Computed values

EAM (force field) run on Co2Pd2Ni3 (No. 44), (100)-oriented surface, film thickness 6.4 Å finished: surface energy = 1.94 J/m2
r2SCAN+U run on ScWO4 (Cmmm), (010) surface, ending in O over ScWO2 finished: surface energy = 0.95 J/m2
GAM run on D019 Fe3Ga (P63/mmc), (10-10) surface, 13.2 Å film (remark: doubtful: it includes the strain energy of another functional's geometry) finished: surface energy = 1.97 J/m2
r2SCAN+rVV10 run on CuInTiS3 (No. 63), (010)-oriented surface finished: surface energy = 0.35 J/m2
r2SCAN+rVV10 run on Ba2Pt (No. 62), (001)-oriented surface finished: surface energy = 0.31 J/m2
PET-OMat-S (machine-learned potential) run on MoFeRhNi (No. 119), (100)-oriented surface, film thickness 7.3 Å finished: surface energy = 2.64 J/m2
r2SCAN run on chalcopyrite BeSnAs2, (211)-oriented surface finished: surface energy = 0.88 J/m2
r2SCAN run on BaLaGaO4 (No. 19), (012)-oriented surface finished: surface energy = 1.01 J/m2
r2SCAN run on NbWNi6 (Pmm2), (010) surface, no spin finished: surface energy = 2.83 J/m2
r2SCAN run on HfTiN2 (P63/mmc), (10-11) surface finished: surface energy = 2.16 J/m2
r2SCAN+rVV10 run on inverse perovskite Sr3GeO (No. 62), (001)-oriented surface (remark: perhaps lowered by a distortion) finished: surface energy = 0.75 J/m2
r2SCAN+rVV10 run on PbLa5Te4 (I4/m), (110) surface finished: surface energy = 0.79 J/m2
r2SCAN run on CaGeO3 (No. 148), (0001)-oriented surface finished: surface energy = 0.92 J/m2
r2SCAN run on Sr2PtIn2As3 (P-6m2), (20-21) surface finished: surface energy = 0.79 J/m2
r2SCAN run on Sc2Hf3Pt3Cu2Sn5 (C2), (10-2) surface finished: surface energy = 1.79 J/m2
r2SCAN+D3(BJ)-ATM run on Ti2Nb5Mo (No. 139), (100)-oriented surface, film thickness 4.6 Å finished: surface energy = 2.41 J/m2
HSE06 run on Hf3MoRu2 (No. 123), (110)-oriented surface, film thickness 9.1 Å (remark: doubtful: it includes the strain energy of another functional's geometry) finished: surface energy = 2.59 J/m2
r2SCAN run on ScTi5N4 (No. 12), (11-2)-oriented surface finished: surface energy = 1.72 J/m2
r2SCAN+rVV10 run on Tl2O (P-3m1), (0001) surface finished: surface energy = 0.19 J/m2
r2SCAN run on K5Te (Pmmn), (021) surface finished: surface energy = 0.11 J/m2
r2SCAN run on TaAs4O8F (P4mm), (101) surface (remark: may be polar) finished: surface energy = 0.39 J/m2
r2SCAN run on BaMgZn4 (P6/mmm), (11-20) surface finished: surface energy = 0.78 J/m2
r2SCAN+rVV10 run on ordered Mg0.25Cd0.25Zn0.5Se (No. 121), (103)-oriented surface finished: surface energy = 0.67 J/m2
r2SCAN run on tetragonal CrB, (001)-oriented surface, terminated by Cr over B finished: surface energy = 2.98 J/m2